Simulation summary

According to PBEsol+SOC, HfSn3S5Se3 [R3m] (remark: doubtful: it includes the strain energy of another functional's geometry) has a formation energy of -0.62 eV/atom.